Calculated properties

Fe1 Rb1 Te2 (#119) was studied in HSE06, where its max. atomic moment equals 3.70 μB, its volume magnetization μ0M equals 0.00 T and its energy change from FM to the most stable non-FM ordering equals -300 meV per magnetic atom.

Within r2SCAN+rVV10, LiMgN (Fddd) is found to have a magnetic moment per atom of 0.00 μ_B/atom.

Within r2SCAN, K1 Mg2 Sb2 (#164) (NM calculation) is found to have a formation enthalpy of -0.52 eV/atom.

In1 Pd2 Tb2 (#127) was studied in a learned potential, quasi-harmonic to first order, on a structure that the potential relaxed and DFT didn't, where its direction-averaged linear CTE at 300 K (MLIP) equals 12.0 ppm/°C, its mean αL (ML potential, 300–1000 K) equals 12.2 ppm/°C, its Grüneisen γ (300 K, ML potential) equals 1.85, its (∂P/∂T)_V at 300 K from a machine-learned interatomic potential equals 3.46 MPa/K, its αa(300 K) from a machine-learned interatomic potential equals 14.0 ppm/°C and its b-axis CTE at 300 K (ML potential) equals 14.0 ppm/°C.